NiMn2F6 (P2/m, monoclinic); r2SCAN+U; volumetric mass density: 4.00 g/cm³
Cu3MoI3Cl3 (R-3, rhombohedral); r2SCAN+rVV10; volumetric mass density: 4.62 g/cm³; signed distance to the hull of all other phases (positive above): 147 meV atom⁻¹; cohesive energy per atom: 3.14 eV/atom
Mg2CrO4 (Fd-3m); PBE; formation enthalpy: -2.30 eV/atom
Nb3WAl2C2 (P3m1, trigonal); r2SCAN; lowest optical-branch frequency at the BZ center (negative for an imaginary mode): 77.89 1/cm
PdAgAl4 (P4/mmm, tetragonal); r2SCAN; plasma energy (minimum over polarisation directions): 7.77 eV; solar absorptivity of a planar surface: 23 %; plasmonic figure of merit −ε′/ε″ at 633 nm: 3.09; optical reflectivity at a wavelength of 633 nm: 83 %; visible light transmittance of a film 10 nm thick: 63 %
Ba8Hf7TiO24 (C2/m); r2SCAN; volumetric mass density: 8.05 g/cm³; signed distance to the hull of all other phases (positive above): 4 meV atom⁻¹; cohesive energy per atom: 6.96 eV/atom
KCaF3 (R3c, rhombohedral); PBEsol; volume: 16.6 A^3/atom
InAl2N3 (I-4m2, tetragonal), at the lattice parameters of GaAl2N3; PBEsol; calculated minimum direct energy gap: 2.236 eV